| Formula | Space group | System | Functional | Result |
|---|---|---|---|---|
| Fe4BaRbP4 | P4/mmm | double counting: fixed, kelvin: 600 | PBEsol+DMFT at 600 K with a fixed double counting, paramagnetic | DMFT spectral gap in the paramagnetic state 0.0 eV; DMFT quasiparticle mass enhancement m*/m_b 1.8; Sommerfeld parameter γ per f.u. in dynamical mean-field theory (DMFT) 38.1 mJ/(mol K²); largest long-lived local moment along one axis in paramagnetic DMFT 0.7 Bohr magnetons; largest equal-time local moment along one axis in DMFT 1.92 Bohr magnetons |
| Nb2Mn2Ba4O11 | C2/m | - | r²SCAN+U | theoretical density 6.07 g/cc; energy relative to the most stable decomposition products 36 meV atom⁻¹ |
| HgCdSSe | R3m | - | PBE | cell volume per atom 28.4 Å³/atom |
| BaSb2O4 | C2/c | - | r2SCAN | theoretical density 5.95 g/cc; energy relative to the most stable decomposition products 51 meV atom⁻¹; E_coh 4.57 eV atom⁻¹ |